Computed values

FeScB4 (Pbam); r2SCAN; CIELAB lightness: 72; CIELAB a* (+ red, − green): 2; CIE b*: 0.00; chroma C*: 2
Zn2Cd5Se2Te5 (R3m), +2.4% uniaxial strain along [0001], other dimensions held; PBEsol (remark: doubtful: the gap is so narrow that the bands may be crossed or inverted); calculated energy gap: 0.07 eV
Al3FeSc4 (P4/mmm); r2SCAN; shear modulus: 37 GPa; elastic modulus (E): 97 GPa
Zn2As2O7 (C2/c); r2SCAN; bulk modulus: 90 GPa
PrMn4Al8 (I4/mmm), (110) surface, ending in PrMn2 over 2 Al; r2SCAN; E_vac − EF: 3.45 eV
Si, cobalt hopping between interstitial positions, charge state +1, unpaired electrons: 2; RPA+ on r2SCAN's orbitals; migration energy Em for 3D transport: 0.63 eV
MnSc2B6 (Pbam); r2SCAN; E_f: -0.80 eV/atom
CrN (F-43m); r2SCAN; unscreened Drude ħω_p: 5.44 eV; lowest plasmon energy: 4.66 eV; interband transition threshold: 0.72 eV; width of the transparency window above the plasmon: 0.00 eV; plasmonic quality factor −ε1/ε2 at 633 nm: 0.28; total solar absorptance of an opaque surface: 41 %
InSb(111)A grown on cubic HfO2(111); r2SCAN+rVV10; W_sep: 0.415 J m⁻²; shortest distance across the interface: 2.39 Å
Mo3Al2C(100) grown on RuGe(100); r2SCAN+rVV10; shortest distance across the interface: 1.97 Å; interface dipole barrier: -0.35 eV
NbRuIrCo (Pmmm), +0.8% biaxial strain in the (001) plane; rMS-RPBEl; calculated energy gap: 0.00 eV
BaO2(001) grown on hexagonal GaN(11-20); r2SCAN+rVV10; W_sep: 1.40 J m⁻²; shortest distance across the interface: 2.08 Å; interface dipole barrier: -2.37 eV
Nb4FeBi2 (I4/mcm); r2SCAN; density of states at the Fermi level: 0.42 per eV per atom
PtZnAs (F-43m); N12 (remark: without LO-TO splitting); highest optical phonon frequency at Γ: 167 cm^-1
ThGdKTe6 (Amm2); r2SCAN; shear modulus: 10 GPa; elastic modulus (E): 26 GPa
MgNiIn4 (Cmcm); r2SCAN; magnitude of the Ni quadrupole coupling constant: 3.44 MHz; frequency of the uppermost Ni NQR line: 1.85 MHz
La10Ge3Sb3 (P-62m); r2SCAN; E_f: -0.98 eV/atom
Mg8SrBa3 (P3m1); r2SCAN; C11: 43.4 GPa; C12: 15.9 GPa; C13: 10.0 GPa; C33: 52.6 GPa; C44: 13.1 GPa; C14: 0.8 GPa
FeMn4Ta5 (P4/mmm), (110) surface plane, 4.3 Å film; HISS; N(E) within ~0.2 eV of EF: 0.423 states/eV per atom; maximum local spin moment: 3.488 μB
ZrCuYS4 (Imma); r2SCAN; Y 4d electron count per atom (filled states): 1.8; Cu 3d electron count per atom (filled states): 9.7; band center ε_3d − E_VBM of occupied Cu states: -1.43 eV; Zr 4d electron count per atom (filled states): 2.6; S 3p electron count per atom (filled states): 4.7; band center ε_3p − E_VBM of occupied S states: -3.14 eV
C9H15BN8 (P-1); HSE06; calculated energy gap: 5.88 eV
RbNpS2O8 (P21/c); r2SCAN; Pugh ratio (K/G): 1.93; longitudinal sound velocity vL: 3.29 km/s; transverse acoustic velocity: 1.82 km/s; average speed of sound: 2.03 km/s; Debye temperature TD: 248 K; minimal lattice thermal conductivity (k_min): 0.65 W/mK
AuCl (I41/amd); r2SCAN+rVV10 and r2SCAN; ν of the strongest IR band: 319 cm^-1; band strength A of the most intense IR absorption: 50.1 km/mol; total infrared absorption intensity: 69.8 km/mol; highest polar longitudinal optical phonon frequency: 327 cm^-1
CIn4Cl6O (R3m); LDA (remark: doubtful); harmonic mean of the directional hole effective masses: 1.090 m_0
BeMgTe2 (I-42d), at 300 K; r2SCAN+rVV10; a-axis phonon thermal conductivity κph: 16 W/mK; lattice thermal conductivity along the b axis: 16 W/mK; lattice part of the thermal conductivity along c: 14 W/mK
SnIrCoZr (F-43m); r2SCAN; Zr 4d projected DOS at the Fermi level (states/eV per Zr atom): 0.051; Co 3d projected DOS at the Fermi level (states/eV per Co atom): 0.014; Ir 5d projected DOS at the Fermi level (states/eV per Ir atom): 0.044; Sn 5s projected DOS at the Fermi level (states/eV per Sn atom): 0.001; Sn 5p projected DOS at the Fermi level (states/eV per Sn atom): 0.013
Pt2PdCa5 (I4/mcm); r2SCAN; Ca 3d projected DOS at the Fermi level (states/eV per Ca atom): 0.26; Pd 4d projected DOS at the Fermi level (states/eV per Pd atom): 0.068; Pt 5d projected DOS at the Fermi level (states/eV per Pt atom): 0.11
Zn2Zr (P63/mmc); r2SCAN; zirconium electric field gradient (Vzz): -11.1 ×10²¹ V/m²; ηQ(Zr): 0.00; magnitude of the Zr quadrupole coupling constant: 47.4 MHz; frequency of the uppermost Zr NQR line: 14.2 MHz; zinc electric field gradient (Vzz): 4.01 ×10²¹ V/m²; ηQ(Zn): 0.00
Pt3Sr2O8 (R-3m); r2SCAN shifted to the HSE06 gap; refractive index perpendicular to the c axis at 589 nm: 2.37; n (E ∥ c, λ = 589 nm): 2.09
Tb3SiBr3 (I4132); r2SCAN; plasma frequency: 1.9 eV; RMS Fermi speed: 0.35 ×10⁶ m/s; density of states at the Fermi level for both spins: 0.33 per eV per atom; λ: 0.26; transport e-ph coupling strength (λtr): 0.28; energy below which phonons contribute 50% of the transport coupling constant λtr: 10 meV
stannite-type SnHgCu2S4; r2SCAN; Sn 5p electron count per atom (filled states): 2.0; S 3p electron count per atom (filled states): 4.8; occupied S 3p band center relative to the Fermi level: -4.08 eV
Sc2PbS4 (R-3m); r2SCAN+rVV10; lowest zone-center optical phonon frequency (negative if imaginary): 62.03 cm^-1